DFT results

Br₄GeMg (R3̄m, No. 166) by r²SCAN+rVV10 → volume of the unit cell (hexagonal axes, Z = 3) 500.2 Å³, volume per atom 27.79 Å³